DFT results

tetragonal Sr₂InSn₂ [P4/mnc] was studied in r2SCAN meta-GGA, where its density of states at the Fermi level with spin-orbit coupling equals 0.25 per eV per atom.
hexagonal Sc₄C₂SbAs [P-6m2] ((11-20) biaxial strain, ε = -0.5%) was studied in r2SCAN meta-GGA, where its a equals 3.420 Å, its lattice parameter c equals 13.52 Å, its ρ equals 4.832 g/cc, its mean NN distance equals 2.461 Å, its minimum distance from As to its nearest neighbors equals 2.777 Å and its maximum distance from As to its first-shell neighbors equals 2.789 Å.